monoclinic InLiNa4O4 in C2 was studied in DFT-PBEsol, where its unit cell volume equals 288.7 Å³ and its number of atoms in the cell equals 20.